Computed values

Calculations on NbHf₃CN₂ (space group #107) with r²SCAN yield a volume of the conventional unit cell (14 atoms) of 185.1 Å³.

Calculations on Sc₄SbAs₃ (space group #65) with r²SCAN yield a conventional cell volume of 347.2 Å³ and a number of formula units Z of 2.

With HSE06, we obtain for Al₃InNSb₃ (space group #160) a cell volume V (hexagonal axes) of 583.5 Å³ and a number of atoms in the cell of 24.

With r2SCAN+rVV10, we obtain for VKTeO₅ (space group #14) a volume of the conventional unit cell of 474.9 Å³, a number of atoms in the cell of 32 and a volume per atom of 14.84 Å³.